Computed values

* tetragonal Pt$_{4}$Cu$_{5}$ (I4/mmm): r2SCAN E$_{hull}$ 40 meV atom⁻¹, energy of cohesion 4.83 eV per atom, Fermi-level density of states 0.66 per eV per atom, band value of the electronic specific heat coefficient 14.04 mJ/(mol K²), ρ 15.29 g/cm³, formation energy with SOC -0.131 eV per atom
* tetragonal La$_{2}$Ni$_{4}$GaP$_{3}$ (P-4m2): r2SCAN E$_{hull}$ 54 meV atom⁻¹, energy of cohesion 4.92 eV per atom, Fermi-level density of states 0.49 per eV per atom, band value of the electronic specific heat coefficient 11.6 mJ/(mol K²), ρ 7.16 g/cm³
* Ag2CuO2 (Immm): r2SCAN E$_{hull}$ 54 meV atom⁻¹, energy of cohesion 3.42 eV per atom, Fermi-level density of states 0.14 per eV per atom, band value of the electronic specific heat coefficient 1.70 mJ/(mol K²), ρ 8.02 g/cm³
* SrAu2Zn6 (P4/mmm): r2SCAN E$_{hull}$ 72 meV atom⁻¹, energy of cohesion 2.24 eV per atom, Fermi-level density of states 0.27 per eV per atom, band value of the electronic specific heat coefficient 5.76 mJ/(mol K²), ρ 8.94 g/cm³, formation energy with SOC -0.302 eV per atom